Simulation summary

1. SnO2 (Pnma): r2SCAN conventional cell volume 139.4 Å³, number of atoms in the cell 12
2. HfTi2N3 (C2/m): r2SCAN unit cell volume 247.2 Å³, number of formula units Z 4
3. rock-salt scandium monoarsenide: r2SCAN unit cell volume 164.1 Å³, number of atoms in the cell 8
4. HfSTe (R3m): PET-OMAD-S (machine-learned potential) cell volume (hexagonal axes, 9 atoms) 230.8 Å³
5. Mn2SeSO8 (Amm2): SevenNet-l3i5 (machine-learned potential) volume of the unit cell (24 atoms) 319.4 Å³
6. CuTa4Se8 (P6_3/mmc): r2SCAN cell volume V 540.8 Å³, number of atoms in the cell 26, volume per atom 20.80 Å³
7. Zr6MnCu (I4/mmm): r2SCAN unit cell volume (16 atoms) 327.8 Å³
8. TaV3Se8 (R-3m): r²SCAN+rVV10 cell volume (hexagonal axes) 784.1 Å³, number of atoms in the cell 36
9. WCo2Ni (I4/mmm): PET-OMat-S (machine-learned potential) volume of the unit cell 94.04 Å³, number of formula units Z 2
10. La3YS4 (Cmmm): PET-OMAD-S (machine-learned potential) unit cell volume 373.6 Å³, number of formula units Z 2
11. rock-salt yttrium monophosphide (Fm-3m): AM05 volume of the unit cell (8 atoms) 176.3 Å³
12. SnGe2O6 (Ibam): r2SCAN unit cell volume (Z = 4) 596.5 Å³, volume per atom 16.57 Å³
13. NaCu2PSe3S (Cm): r2SCAN unit cell volume 342.0 Å³, number of formula units Z 2
14. MgCdZn2S3Se (Cm): PBEsol cell volume V 354.3 Å³, number of formula units Z 2
15. Ti2ZrS6 (P-3m1): PBE+D3(BJ) conventional cell volume (9 atoms) 173.5 Å³
16. TbPdAs (Pnma): r2SCAN cell volume V (Z = 4) 231.5 Å³